DFT results

Task: estimate the MACE-MPA-0 (machine-learned potential) result for tetragonal Al5 Ni2 Ta1 in I4/mmm, tetragonal.
Answer: bulk modulus 150 GPa